1. TlAgI$_{3}$ (P2$_{1}$/m): r2SCAN+rVV10 interband ε2 (3 eV) 0.42, interband ε2 (5 eV) 8.7
2. C$_{16}$H$_{20}$S$_{2}$ (P$\bar{1}$), 4 GPa: rVV10 (remark: without LO-TO splitting) highest zone-center phonon frequency 3155 cm-1
3. Lu$_{2}$Ga (I4/mmm): PBEsol+SOC density of states within about 0.2 eV of the Fermi level 0.723 states/eV per atom, mean Fermi velocity 3.340 10⁵ m/s
4. Sc$_{3}$AgC (Imma): r²SCAN absorption of a small sphere in water (400 to 700 nm) 16 μm²/μm³, absorption of a small sphere in water (700 to 1350 nm) 7.3 μm²/μm³
5. C$_{10}$H$_{11}$NO$_{4}$S (P$\bar{1}$): r2SCAN+rVV10 calculated least direct gap 2.14 eV
6. MoTeO2F6 (Cm): HSE calculated band gap 4.4 eV
7. CaLaZnSn (F$\bar{4}$3m): r²SCAN states at the Fermi level 0.76 per eV per atom
8. CaBiO$_{3}$ (R3): r²SCAN non-polar reference's energy above the crystal 61.6 meV/atom